r²SCAN predicts that Ba7Nb4MoO20 (P3m1) has a unit-cell volume (32 atoms) of 497.0 Å³.

SevenNet-l3i5 (machine-learned potential) gives Ba2CuAuO4 (C2/m) a volume of the unit cell of 290.2 Å³ and a number of formula units Z of 2.